Computed values

According to HSE, NaMnCl3 in R-3 has a cell volume V (hexagonal axes) of 713.1 Å³, a number of atoms in the cell of 30 and a volume per atom of 23.77 Å³.

According to WC, α-CsSnI3 in Pm-3m has a cell volume V of 237.9 Å³, a number of formula units Z of 1 and a volume per atom of 47.57 Å³.

According to DFT-LDA, V2Fe in P-3m1 has a unit cell volume (6 atoms) of 68.47 Å³.

At the DFT-LDA level, LaAs2 in P2_1/c shows a cell volume V (Z = 4) of 286.8 Å³.

According to r²SCAN, CaCu2Ge in P6_3/mmc has a volume of the conventional unit cell (Z = 2) of 147.2 Å³ and a volume per atom of 18.40 Å³.

At the MACE-MPA-0 (machine-learned potential) level, Na2CuCl3 in I4/mmm shows a unit cell volume (12 atoms) of 250.7 Å³.

According to PET-OMat-S (machine-learned potential), In3Al2GaAs3Sb3 in P31m has a unit cell volume (12 atoms) of 358.7 Å³.

According to GGA-PBE, rutile-type NiF2 (remark: doubtful: it relaxed to a cell whose proportions differ from the given one's by over 8%) has a cell volume (Z = 2) of 69.05 Å³ and a volume per atom of 11.51 Å³.

At the GGA-PBE level, ZrSi5N8 in Pm shows a volume of the unit cell (Z = 1) of 163.5 Å³.

According to r²SCAN, half-Heusler TiNiGe has a volume of the conventional unit cell (12 atoms) of 177.4 Å³.

At the r²SCAN level, Ca6CrSO7 in F-43m shows a unit cell volume of 908.4 Å³, a number of atoms in the cell of 60 and a volume per atom of 15.14 Å³.

At the GGA-PBEsol level, FrCdI2Cl in P4/mmm shows a volume of the unit cell (5 atoms) of 184.2 Å³.

At the r²SCAN level, B7PSb6 in I-4m2 shows a volume of the conventional unit cell of 478.3 Å³ and a number of atoms in the cell of 28.

According to GGA-PBEsol, Ta4Mo2RuCo in R-3m has a cell volume V (hexagonal axes, 24 atoms) of 372.7 Å³.

According to PET-OMat-S (machine-learned potential), La2CuBiS5 in Ima2 has a conventional cell volume (36 atoms) of 791.8 Å³.

According to r²SCAN, AgGa2AsS2 in P-4m2 has a volume of the unit cell of 264.0 Å³ and a number of atoms in the cell of 12.

At the GGA-PBEsol level, NaMnAsO4 in I-4 shows a unit cell volume of 218.9 Å³ and a number of formula units Z of 2.

At the MACE-MPA-0 (machine-learned potential) level, Al2Cu in Immm shows a cell volume V of 87.46 Å³ and a number of formula units Z of 2.

At the GGA-PBEsol level, Fe4Pd4Ni in I4/mmm shows a unit cell volume (18 atoms) of 232.2 Å³.

At the WC level, YTiAl4 in F-43m shows a unit-cell volume of 426.6 Å³, a number of atoms in the cell of 24 and a volume per atom of 17.78 Å³.

At the GGA-PBEsol level, Ca2CrSbO6 in C2/m shows a unit cell volume (20 atoms) of 228.8 Å³.

According to GAM, Ba2YZrO6 in C2/m has a cell volume V of 328.6 Å³, a number of formula units Z of 2 and a volume per atom of 16.43 Å³.

According to r²SCAN, SrPd3As2 in C2/m has a cell volume (36 atoms) of 677.9 Å³.

At the GGA-PBEsol level, LaY3Au2 in P4/mmm shows a unit cell volume of 155.5 Å³ and a number of atoms in the cell of 6.

According to GGA-PBEsol, KIn6 in Pm-3m has a conventional cell volume (Z = 1) of 322.9 Å³.

According to HSE, CsVF3 in R-3m has a unit-cell volume (hexagonal axes, 45 atoms) of 789.8 Å³ and a volume per atom of 17.55 Å³.

At the MS1 level, MgZnGeO4 in Cmc2_1 shows a conventional cell volume of 270.7 Å³ and a number of formula units Z of 4.

At the GFN1-xTB (tight binding) level, Ge3C in P3m1 shows a unit cell volume of 147.1 Å³, a number of atoms in the cell of 8 and a volume per atom of 18.39 Å³.

According to r²SCAN, LaRu2Si2 in I4/mmm has a unit-cell volume (10 atoms) of 178.5 Å³.

According to r2SCAN+rVV10, RuAs2P2 in P2_1/c has a volume of the unit cell (10 atoms) of 169.7 Å³ and a volume per atom of 16.97 Å³.

At the rev-vdW-DF2 level, Hf2SSe3 in Pm shows a cell volume V (6 atoms) of 145.0 Å³ and a volume per atom of 24.17 Å³.

At the GGA-PBEsol level, Gd2In in P63/mmc shows a cell volume of 165.5 Å³ and a number of atoms in the cell of 6.